First-principles data

MACE-MPA-0 (machine-learned potential) predicts that LaHfPO6 (P312) has a volume of the unit cell of 115.0 Å³ and a number of formula units Z of 1. DFT-r2SCAN gives Y5ZnSb4 (I4/m) a cell volume V of 585.4 Å³ and a number of atoms in the cell of 20. DFT-PBE gives Pd6Ga2Si (P-62m) a unit cell volume (9 atoms) of 135.1 Å³. SevenNet-l3i5 (machine-learned potential) predicts that W2RuPt (I4/mmm) has a unit cell volume of 123.2 Å³ and a number of atoms in the cell of 8.